Cd2CuScTe4 (Ama2, no. 40) was studied in HSE06, where its unit cell volume equals 1058 Å³, its number of formula units Z equals 4 and its volume per atom equals 33.06 Å³.